Calculated properties

CrAs2 (#36); PET-OMat-S (machine-learned potential); unit-cell volume: 185.3 Å³; number of formula units Z: 4
BaSrHgP2 (#36); r²SCAN0+SOC; unit-cell volume: 563.3 Å³; number of formula units Z: 4
TiAuCu2 (#225); OFR2; unit-cell volume: 219.1 Å³; number of formula units Z: 4; volume per atom: 13.70 Å³
Ca3W2N6 (I4/mmm); HSE06; unit-cell volume: 296.0 Å³; number of formula units Z: 2
CrTiCN (#123); PBEsol; unit-cell volume: 35.53 Å³; number of formula units Z: 1
PbZrO3 (#99); PBEsol; unit-cell volume (Z = 1): 72.12 Å³
CdHf(PO4)2 (#12); r2SCAN; unit-cell volume: 311.0 Å³; number of atoms in the cell: 24
Tl2WO4 (P-3m1); r²SCAN+rVV10; unit-cell volume (Z = 2): 268.9 Å³